crystal & symmetry & case & theory & remark & result & experiment \\
\hline
Fe4SnP12 & Im-3 & - & hybrid DFT (HSE06) & - & theoretical band-gap energy 0.00 eV & - \\
K3P11 & Pbcn & - & r²SCAN+rVV10 & - & hole effective mass along c 3.4 m_e; m$_h$* (∥ a) 8.5 m_e; hole mass along the b-axis 23 m_e & - \\
triclinic VOF$_2$ & P1 & - & r²SCAN+U & - & distance to the convex hull 31 meV atom⁻¹; volumetric mass density 3.50 g cm⁻³ & VOF2 (phase not stated): density 3.396 g/cm³ (293 K, pycnometry) \\
VRh6Ir & P4/mmm & - & DFT (r2SCAN) & - & theoretical band-gap energy 0.00 eV & - \\
CdCN2 & I-42d & +1.5% biaxial strain in the (100) plane & DFT (r2SCAN) & without LO-TO splitting & ω$_{max}$(Γ) 2070 cm⁻¹ & - \\
tetragonal Ba$_2$Mn$_2$OSe$_2$F$_2$ & I4/mmm & - & DFT (r2SCAN) & - & modulus of rigidity (G) 33.5 GPa; Young's modulus E 85.7 GPa; Poisson ratio (ν) 0.28; volumetric mass density 5.54 g cm⁻³; inverse volume compressibility 62.2 GPa; universal elastic anisotropy index 0.46 & - \\
tetragonal CS$_2$ & P4$_2$/mnm & (001)-plane biaxial strain: +2.25% & r²SCAN+D3(BJ) & doubtful & direction-averaged hole mass m$_h$ (harmonic mean) 1.555 m_e & - \\
triclinic La$_2$CP & P1 & - & DFT (r2SCAN) & - & 3p orbital population per P atom (occupied states) 3.8; occupied P 3p band center relative to the Fermi level -2.66 eV & - \\
monoclinic Ge$_2$SbTe$_4$ & C2/m & - & PET-OMat-S (machine-learned potential) & - & wavenumber of the lowest-lying optical phonon at the Brillouin zone centre (negative if imaginary) 32.19 cm⁻¹ & - \\
orthorhombic AsF$_3$ & Ama2 & - & optB88-vdW & - & volume 16.5 Å^3/atom & - \\
cubic Ta$_4$Ni$_2$N & Fd$\bar{3}$m & - & DFT (r2SCAN) & - & 1D u$_{rms}$(Ta) at 298 K 0.055 Å; 1D u$_{rms}$(Ni) at 298 K 0.067 Å; 1D u$_{rms}$(N) at 298 K 0.059 Å & - \\
monoclinic Rb$_2$TlTeSe & P2$_1$/m & - & r²SCAN+rVV10 & - & unscreened plasma energy of the conduction electrons 2.55 eV; lowest bare plasma energy over all polarisations 0.09 eV; lowest bulk plasmon energy 1.75 eV; threshold photon energy ħω_ib for interband absorption 1.94 eV; extent of the optically clear region above the plasmon energy 0.18 eV; fraction of incident sunlight absorbed by an opaque specimen 71 % & - \\
rhombohedral BaCa$_3$Mg$_8$ & R3m & - & DFT (r2SCAN) & - & ΔH$_f$ -0.11 eV/atom & - \\
orthorhombic YIrC$_2$ & Amm2 & - & DFT (r2SCAN) & - & Y 4d contribution to N(E$_F$) in states per eV per Y atom 0.24; Ir 5d contribution to N(E$_F$) in states per eV per Ir atom 0.33; C 2p contribution to N(E$_F$) in states per eV per C atom 0.11 & - \\
orthorhombic LiBaScSe$_3$ & Cmcm & - & DFT (r2SCAN) & - & NN Li–Se separation 2.45 Å; NN Sc–Se separation 2.72 Å; NN Ba–Se separation 3.26 Å & - \\
orthorhombic Bi$_2$SiO$_5$(110) on orthorhombic PtO$_2$(010) & - & - & r²SCAN+rVV10 & - & work per unit area to separate the interface into two free surfaces 1.03 J/m²; minimum interfacial distance 2.00 Å; dipole-induced potential shift at the interface -2.40 eV & - \\
stannite-type Cu$_2$CdGeTe$_4$(001) on cubic MgSe$_2$(100) & - & - & r²SCAN+rVV10 & - & work per unit area to separate the interface into two free surfaces 0.65 J/m²; minimum interfacial distance 2.37 Å; dipole-induced potential shift at the interface -0.24 eV & - \\
TlPH2Se2 & C2/m & - & r²SCAN+rVV10 shifted to the HSE06 gap & - & long-wavelength limit of the optical refractive index n$_∞$ 2.49; high-frequency relative permittivity 6.18; real part of the complex refractive index at 589 nm 2.71; optical birefringence (λ → ∞) 0.307; optical birefringence at 589 nm 0.340; direct optical absorption onset E$_{onset}$ at 1 μm⁻¹ 2.58 eV & - \\
UY2Li2Se6 & C2/m, #12 & - & r²SCAN+rVV10 shifted to the HSE06 gap & - & theoretical onset–gap separation (E$_{onset}$ − E$_{gap}$) 0.50 eV; direct optical absorption onset E$_{onset}$ at 10 μm⁻¹ 3.78 eV; optical absorption coefficient for vertical transitions at a wavelength of 589 nm 0.00 per μm; maximum theoretical PV efficiency for a 0.5-micrometer-thick absorber (direct absorption only) 6.2 % & - \\
tetragonal Ba$_2$RuN$_2$ & I4/mmm & - & hybrid DFT (HSE06) & - & volume 22.6 Å^3/atom & - \\
triclinic CePt$_5$Sb & P$\bar{1}$ & - & DFT (r2SCAN) & - & inverse volume compressibility 175 GPa & - \\
trigonal Sc$_2$O & P$\bar{3}$m1 & - & DFT (r2SCAN) & - & lattice parameter a 3.231 Å; lattice parameter c 5.201 Å; volumetric mass density 3.739 g cm⁻³; mean nearest-neighbour distance 2.246 Å & - \\
tetragonal Hf$_2$MnIr & P4/mmm & - & hybrid DFT (HSE06) & doubtful & density of states within about 0.2 eV of the Fermi energy 0.205 states/eV per atom; Fermi-surface average of v$_F$ 4.448 10⁵ m/s & - \\
tetragonal FeOF & P4$_2$/m & - & r²SCAN+U & - & avg. on-site spring constant k of Fe 274 N/m; avg. on-site spring constant k of O 232 N/m; avg. on-site spring constant k of F 104 N/m & - \\
orthorhombic TlBaVO$_4$ & Pnma & - & DFT (r2SCAN) & - & NN V–O separation 1.71 Å; NN Tl–O separation 2.65 Å; NN Ba–O separation 2.71 Å & - \\
bixbyite Gd$_2$O$_3$(110) on cubic PbSe(110) & - & - & r²SCAN+rVV10 & - & work per unit area to separate the interface into two free surfaces 0.80 J/m²; minimum interfacial distance 2.25 Å; dipole-induced potential shift at the interface -1.27 eV & - \\
tetragonal Sc$_2$Ta$_5$VRu$_8$ & I4/mmm & - & PET-OMat-S (machine-learned potential) & - & G$_{Hill}$ 78.34 GPa; E$_{Hill}$ 209.8 GPa; max. Γ phonon freq. (computed cell) 283.1 cm⁻¹; formation energy referenced to the P4/mmm phases of ScV$_3$Ru$_4$ and ScTa$_3$Ru$_4$ -2.651 meV atom⁻¹; Poisson's ratio (Voigt–Reuss–Hill average) 0.339; longitudinal acoustic velocity (polycrystalline average) 5.131 km s⁻¹ & - \\
Ba2PdUS5 & Cmc21 & - & r²SCAN+rVV10 & - & Ba 5d contribution to N(E$_F$) in states per eV per Ba atom 0.060; Pd 4d contribution to N(E$_F$) in states per eV per Pd atom 0.88; U 6d contribution to N(E$_F$) in states per eV per U atom 0.15; U 5f contribution to N(E$_F$) in states per eV per U atom 1.46; S 3p contribution to N(E$_F$) in states per eV per S atom 0.24 & - \\
hexagonal YGe$_2$ & P6/mmm & - & DFT-PBEsol & - & density of states within about 0.2 eV of the Fermi energy 0.458 states/eV per atom; Fermi-surface average of v$_F$ 7.174 10⁵ m/s & - \\
tetragonal BaMn$_2$As$_2$ & I4/mmm & temperature: 300 & DFT (r2SCAN) & - & four-phonon (4ph) share of scattering among the phonons responsible for heat transport at 300 K from the Peierls–Boltzmann equation in r2SCAN 13.9 %; phonon mean-free-path at a normalised accumulated thermal conductivity of 0.5 at 300 K (Peierls–Boltzmann equation, r²SCAN) 17.9 nm & - \\
monoclinic LuBiO$_4$ & P2/c & - & DFT (r2SCAN) & - & modulus of rigidity (G) 32.1 GPa; Young's modulus E 89.7 GPa; Poisson ratio (ν) 0.40; volumetric mass density 9.82 g cm⁻³; inverse volume compressibility 139 GPa; universal elastic anisotropy index 11 & - \\
SrPtH4 & P4/mmm & - & r²SCAN+rVV10 & - & net magnetic moment μ 0.00 μ_B/atom & - \\